First-principles data

Nb2Si (Pnma)
functional: r²SCAN
mean energy for a set of vacant lattice sites: 2.48 eV

monoclinic Os₅Pt (C2/m)
functional: r²SCAN
mean energy for a set of vacant lattice sites: 2.30 eV